compound, space group, case, functional, remark, result
Mg5Hg3, #193, -, DFT-r2SCAN, -, G 27 GPa; Young's modulus E 67 GPa
SrCu2O2, #12, -, DFT-r2SCAN, -, V/N 16.6 A^3/atom
TlCdPCl6, #149, -, DFT-PBEsol, without LO-TO splitting, highest optical phonon frequency at Γ 295 cm^-1
Mg2Pd13, P-1, -, DFT-r2SCAN, -, density of states at the Fermi level 1.16 per eV per atom
EuIrGe3, #107, -, DFT-PBE, -, E_f -0.60 eV per atom
hexagonal Laves phase HfCr2, -, -, DFT-r2SCAN, -, calculated bandgap energy 0.00 eV
La2CdB10O19, #5, -, r2SCAN with spin–orbit coupling, -, spin splitting of the valence band 0.00 meV; CB spin splitting 5 meV; spin-splitting strength α in the conduction band 0.07 eV Å
K4MnCl6, #229, -, r2SCAN+U+rVV10, -, valence-band separation E_v1 − E_v2 within the VBM spin channel 0.07 eV
BaLa2ZnS5, #140, Zr at the La position, DFT-HSE06, further charges may be stable, (0/+1) thermodynamic transition level above the valence band edge 1.76 eV; donor ionization energy (0/+1) 0.57 eV
monoclinic molybdenum dioxide (10-1) contact to aluminum nitride (11-20), -, -, r2SCAN+rVV10 with HSE06 band edges, this method failed a lab check: a barrier's change between two metals on one substrate, electron barrier height 3.49 eV; hole barrier height 2.16 eV
Mg2NiSi, #194, -, DFT-r2SCAN, "metallic, and in good metals electrons carry most of the heat", Pugh's ductility index (B/G) 1.37; longitudinal wave speed c_L 6.76 km s⁻¹; speed of sound (transverse waves) 4.11 km s⁻¹; average sound velocity 4.54 km s⁻¹; T_D 541 K; minimum lattice thermal conductivity 1.3 W m-1 K-1
Ca2FeNi3P4, #115, -, DFT-r2SCAN, -, G 58.3 GPa; Young's modulus E 149 GPa; Poisson's ratio (μ) 0.28; density ρ 4.97 g/cc; K 114 GPa; universal elastic anisotropy (A_U) 0.15
Ti2Al(11-24) surface, #194, -, DFT-r2SCAN, -, surface formation energy 2.16 J m-2
OsBr5Cl, #2, Os-189 Mossbauer data, r2SCAN+rVV10, -, mean IS (rel. to Ir-189 source) 0.91 mm/s
CsRbLi2Te2, #99, -, DFT-PBEsol, -, compression modulus 18 GPa
Pd(001) on LiF(001) (rock salt structure), -, -, r2SCAN+rVV10 with HSE06 band edges, -, electron barrier height 6.83 eV
NiCuSi, #11, -, DFT-r2SCAN, -, first-neighbor distance r(Ni–Si) 2.30 Å; first-neighbor distance r(Cu–Si) 2.34 Å
SnGe, #186, -, DFT-r2SCAN, -, C11 108 GPa; C12 32.6 GPa; C13 21.2 GPa; C33 125 GPa; C44 29.4 GPa
LiVO(CO3), #14, -, r2SCAN+U, -, J_s 0.35 T
amorphous silicon yttrium oxide (Si0.84Y0.16O1.92), -, -, a learned potential, -, density ρ 2.613 g/cc; number density of atoms 67.006 atoms/nm³; coordination number averaged over all cations 4.312
Sr2Pd3In2, #12, -, DFT-r2SCAN, -, ε_2 at 3 eV excluding the intraband (Drude) term 7.7; ε_2 at 5 eV excluding the intraband (Drude) term 3.6
CrN, Immm, "(011) surface, ending in half a plane of N over Cr, from the bulk band edges", DFT-HSE06, -, surface ionization energy 6.73 eV
Zr2CuZn3, #25, -, DFT-r2SCAN, -, zirconium 4d occupation number per atom 3.5; centre of gravity of the occupied Zr 4d states with respect to the Fermi energy -1.84 eV; copper 3d occupation number per atom 9.7; centre of gravity of the occupied Cu 3d states with respect to the Fermi energy -3.26 eV; zinc 3d occupation number per atom 9.9; centre of gravity of the occupied Zn 3d states with respect to the Fermi energy -7.22 eV
BaCu3O4, Cmmm, "+3% biaxial strain in the (010) plane, other dimensions held", DFT-HSE06, doubtful, calculated bandgap energy 2.63 eV